Simulation summary

According to r2SCAN+SOC, free carriers (electrons) in wolframite-type magnesium molybdate has a Seebeck coefficient S at T = 900 K and doping concentration 1e+18 cm⁻³ of -768 uV/K, a Seebeck coefficient S at T = 900 K and doping concentration 1e+19 cm⁻³ of -570 uV/K, a Seebeck coefficient S at T = 900 K and doping concentration 1e+20 cm⁻³ of -373 uV/K and a Seebeck coefficient S at T = 900 K and doping concentration 1e+21 cm⁻³ of -189 uV/K.

At the r2SCAN+SOC level, electrons in BaIrIn4 (Pmma) (remark: The undoped crystal's own electrons and holes change the coefficient by 10 μV/K or more up to 10²¹ per cm³ at 300 K, up to 10²¹ at 600 K and up to 10²¹ at 900 K, and the second set's often at heavier doping and lower temperature too. Those values, of which some even have their sign reversed, hang on the overlap, and on giving electrons and holes the same relaxation time. HSE06 gives these bands no gap) shows a Seebeck coefficient S at T = 900 K and doping concentration 1e+18 cm⁻³ of 16 uV/K, a Seebeck coefficient S at T = 900 K and doping concentration 1e+19 cm⁻³ of 16 uV/K, a Seebeck coefficient S at T = 900 K and doping concentration 1e+20 cm⁻³ of 16 uV/K and a Seebeck coefficient S at T = 900 K and doping concentration 1e+21 cm⁻³ of 16 uV/K.

According to r2SCAN+SOC, free carriers (electrons) in CaPd3O4 (Pm-3n) (remark: The undoped crystal's own electrons and holes change the coefficient by 10 μV/K or more up to 10²⁰ per cm³ at 300 K, up to 10²¹ at 600 K and up to 10²¹ at 900 K, and the second set's often at heavier doping and lower temperature too. Those values, of which some even have their sign reversed, hang on the overlap, and on giving electrons and holes the same relaxation time. r2SCAN can close a real gap) has a Seebeck coefficient S at T = 900 K and doping concentration 1e+18 cm⁻³ of 26 uV/K, a Seebeck coefficient S at T = 900 K and doping concentration 1e+19 cm⁻³ of 26 uV/K, a Seebeck coefficient S at T = 900 K and doping concentration 1e+20 cm⁻³ of 18 uV/K and a Seebeck coefficient S at T = 900 K and doping concentration 1e+21 cm⁻³ of -39 uV/K.

According to r2SCAN+SOC, valence-band holes in strontium zinc tantalate (P-3m1) has a Seebeck coefficient S at T = 900 K and doping concentration 1e+18 cm⁻³ of 846 uV/K, a Seebeck coefficient S at T = 900 K and doping concentration 1e+19 cm⁻³ of 647 uV/K, a Seebeck coefficient S at T = 900 K and doping concentration 1e+20 cm⁻³ of 449 uV/K and a Seebeck coefficient S at T = 900 K and doping concentration 1e+21 cm⁻³ of 254 uV/K.

At the r2SCAN+SOC level, free carriers (electrons) in lapieite (CuNiSbS3) (remark: The undoped crystal's own electrons and holes change the coefficient by 10 μV/K or more up to 10¹⁹ per cm³ at 600 K and up to 10²⁰ at 900 K, and the second set's often at heavier doping and lower temperature too. Those values, of which some even have their sign reversed, hang on the gap, and on giving electrons and holes the same relaxation time. r2SCAN usually makes a gap too narrow) shows a Seebeck coefficient S at T = 900 K and doping concentration 1e+20 cm⁻³ of -284 uV/K and a Seebeck coefficient S at T = 900 K and doping concentration 1e+21 cm⁻³ of -167 uV/K.

At the r2SCAN+SOC level, valence-band holes in Bi2Ge2Se5 (P-3m1) (remark: The undoped crystal's own electrons and holes change the coefficient by 10 μV/K or more up to 10¹⁹ per cm³ at 600 K and up to 10²⁰ at 900 K, and the second set's often at heavier doping and lower temperature too. Those values hang on the gap, and on giving electrons and holes the same relaxation time. r2SCAN usually makes a gap too narrow. HSE06 gives these bands a gap of 0.39 eV) shows a Seebeck coefficient S at T = 900 K and doping concentration 1e+18 cm⁻³ of 83 uV/K, a Seebeck coefficient S at T = 900 K and doping concentration 1e+19 cm⁻³ of 155 uV/K, a Seebeck coefficient S at T = 900 K and doping concentration 1e+20 cm⁻³ of 287 uV/K and a Seebeck coefficient S at T = 900 K and doping concentration 1e+21 cm⁻³ of 133 uV/K.

At the r2SCAN+SOC level, electrons in Ba2Cu2HfS5 (C2/m) (remark: The undoped crystal's own electrons and holes change the coefficient by 10 μV/K or more up to 10¹⁹ per cm³ at 600 K and up to 10¹⁹ at 900 K, and the second set's often at heavier doping and lower temperature too. Those values hang on the gap, and on giving electrons and holes the same relaxation time. r2SCAN usually makes a gap too narrow. HSE06 gives these bands a gap of 1.07 eV) shows a Seebeck coefficient S at T = 900 K and doping concentration 1e+18 cm⁻³ of -128 uV/K, a Seebeck coefficient S at T = 900 K and doping concentration 1e+19 cm⁻³ of -229 uV/K, a Seebeck coefficient S at T = 900 K and doping concentration 1e+20 cm⁻³ of -231 uV/K and a Seebeck coefficient S at T = 900 K and doping concentration 1e+21 cm⁻³ of -71 uV/K.

According to HSE06+SOC, valence-band holes in SbAsTeSe2 (R3m) has a Seebeck coefficient S at T = 900 K and doping concentration 1e+19 cm⁻³ of 320 uV/K, a Seebeck coefficient S at T = 900 K and doping concentration 1e+20 cm⁻³ of 271 uV/K and a Seebeck coefficient S at T = 900 K and doping concentration 1e+21 cm⁻³ of 109 uV/K.

At the r2SCAN+SOC level, free carriers (electrons) in Ca3Rh(CN)3 (P63/m) (remark: The undoped crystal's own electrons and holes change the coefficient by 10 μV/K or more up to 10¹⁹ per cm³ at 900 K, and the second set's often at heavier doping and lower temperature too. Those values hang on the gap, and on giving electrons and holes the same relaxation time. r2SCAN usually makes a gap too narrow. HSE06 gives these bands a gap of 1.29 eV) shows a Seebeck coefficient S at T = 900 K and doping concentration 1e+18 cm⁻³ of -386 uV/K, a Seebeck coefficient S at T = 900 K and doping concentration 1e+19 cm⁻³ of -400 uV/K, a Seebeck coefficient S at T = 900 K and doping concentration 1e+20 cm⁻³ of -228 uV/K and a Seebeck coefficient S at T = 900 K and doping concentration 1e+21 cm⁻³ of -78 uV/K.

According to r2SCAN+SOC, free carriers (electrons) in LaAuSb2 (P4/nmm) (remark: The undoped crystal's own electrons and holes change the coefficient by 10 μV/K or more up to 10²¹ per cm³ at 300 K, up to 10²¹ at 600 K and up to 10²¹ at 900 K, and the second set's often at heavier doping and lower temperature too. Those values hang on the overlap, and on giving electrons and holes the same relaxation time. r2SCAN can close a real gap. HSE06 gives these bands no gap) has a Seebeck coefficient S at T = 900 K and doping concentration 1e+18 cm⁻³ of -26 uV/K, a Seebeck coefficient S at T = 900 K and doping concentration 1e+19 cm⁻³ of -26 uV/K, a Seebeck coefficient S at T = 900 K and doping concentration 1e+20 cm⁻³ of -25 uV/K and a Seebeck coefficient S at T = 900 K and doping concentration 1e+21 cm⁻³ of -11 uV/K.

At the r2SCAN+SOC level, free carriers (electrons) in Ba3Hf2O7 (I4/mmm) shows a Seebeck coefficient S at T = 900 K and doping concentration 1e+18 cm⁻³ of -708 uV/K, a Seebeck coefficient S at T = 900 K and doping concentration 1e+19 cm⁻³ of -510 uV/K, a Seebeck coefficient S at T = 900 K and doping concentration 1e+20 cm⁻³ of -315 uV/K and a Seebeck coefficient S at T = 900 K and doping concentration 1e+21 cm⁻³ of -132 uV/K.

At the HSE06+SOC level, holes in (NH4)2NaGaF6 (Fm-3m) (remark: The holes are so heavy that they may hop rather than move in bands, which the calculation assumes) shows a Seebeck coefficient S at T = 900 K and doping concentration 1e+18 cm⁻³ of 925 uV/K, a Seebeck coefficient S at T = 900 K and doping concentration 1e+19 cm⁻³ of 727 uV/K, a Seebeck coefficient S at T = 900 K and doping concentration 1e+20 cm⁻³ of 529 uV/K and a Seebeck coefficient S at T = 900 K and doping concentration 1e+21 cm⁻³ of 330 uV/K.

At the r2SCAN+SOC level, valence-band holes in stillwellite-type lead borophosphate shows a Seebeck coefficient S at T = 900 K and doping concentration 1e+18 cm⁻³ of 770 uV/K, a Seebeck coefficient S at T = 900 K and doping concentration 1e+19 cm⁻³ of 572 uV/K, a Seebeck coefficient S at T = 900 K and doping concentration 1e+20 cm⁻³ of 374 uV/K and a Seebeck coefficient S at T = 900 K and doping concentration 1e+21 cm⁻³ of 175 uV/K.

According to r2SCAN+SOC, valence-band holes in BaMgO2 (P4/nmm) has a Seebeck coefficient S at T = 900 K and doping concentration 1e+18 cm⁻³ of 859 uV/K, a Seebeck coefficient S at T = 900 K and doping concentration 1e+19 cm⁻³ of 660 uV/K, a Seebeck coefficient S at T = 900 K and doping concentration 1e+20 cm⁻³ of 462 uV/K and a Seebeck coefficient S at T = 900 K and doping concentration 1e+21 cm⁻³ of 263 uV/K.

According to HSE06+SOC, holes in Na2MgPb (P63/mmc) has a Seebeck coefficient S at T = 900 K and doping concentration 1e+18 cm⁻³ of -24 uV/K, a Seebeck coefficient S at T = 900 K and doping concentration 1e+19 cm⁻³ of -21 uV/K and a Seebeck coefficient S at T = 900 K and doping concentration 1e+21 cm⁻³ of 55 uV/K.

At the r2SCAN+SOC level, holes in Ca3Pb (Pm-3m) (remark: The undoped crystal's own electrons and holes change the coefficient by 10 μV/K or more up to 10²⁰ per cm³ at 300 K, up to 10²¹ at 600 K and up to 10²¹ at 900 K, and the second set's often at heavier doping and lower temperature too. Those values, of which some even have their sign reversed, hang on the overlap, and on giving electrons and holes the same relaxation time. r2SCAN can close a real gap. HSE06 gives these bands no gap) shows a Seebeck coefficient S at T = 900 K and doping concentration 1e+18 cm⁻³ of -35 uV/K, a Seebeck coefficient S at T = 900 K and doping concentration 1e+19 cm⁻³ of -34 uV/K, a Seebeck coefficient S at T = 900 K and doping concentration 1e+20 cm⁻³ of -26 uV/K and a Seebeck coefficient S at T = 900 K and doping concentration 1e+21 cm⁻³ of 46 uV/K.